Simulation summary

We ran r²SCAN on orthorhombic CuO2Sr (biaxially strained by -3% in the (010) plane) and found that its longest O bond length in the first coordination shell is 1.928 angstrom and its strain perpendicular to the (010) plane is 2.069 %.